First-principles data

| Formula | Symmetry | Theory | E_above_hull [meV per atom] | Cohesive energy [eV atom⁻¹] | Fermi-level density of states [per eV per atom] | γ_band [mJ/(mol K²)] | D_calc [g/cm^3] | Formation energy per atom including spin-orbit coupling [eV atom⁻¹] |
|---|---|---|---|---|---|---|---|---|
| orthorhombic Ir3Sr2 | Cmce, No. 64 | r2SCAN meta-GGA | 41 | 5.32 | 0.55 | 6.45 | 10.97 | -0.332 |